{"formula": "AuCu3-type ThSn3", "sg": "Pm-3m", "xc": "r2SCAN", "volume of the unit cell (4 atoms) [Å³]": 106.8, "volume per atom [Å³]": 26.69}
{"formula": "ScSbSe2", "sg": "P21/m, #11", "xc": "r2SCAN+rVV10", "unit cell volume (Z = 4) [Å³]": 441.6}
{"formula": "PuCsF3", "sg": "C2/m, #12", "xc": "r2SCAN", "volume of the unit cell [Å³]": 454.0, "number of atoms in the cell": 20, "volume per atom [Å³]": 22.70}
{"formula": "Al7GaN8", "sg": "Cm, #8", "xc": "MACE-MPA-0 (machine-learned potential)", "cell volume [Å³]": 345.8, "number of formula units Z": 2, "volume per atom [Å³]": 10.81}